{"compound": "Cd2SeTe", "space_group": "P-4m2", "method": "PBEsol+D3(BJ)", "volume of the unit cell [Å³]": 119.0, "number of formula units Z": 1}
{"compound": "ordered Sn0.5Ge0.25Si0.25", "space_group": "I-42d", "method": "BEEF-vdW", "volume of the unit cell [Å³]": 470.7, "number of atoms in the cell": 16}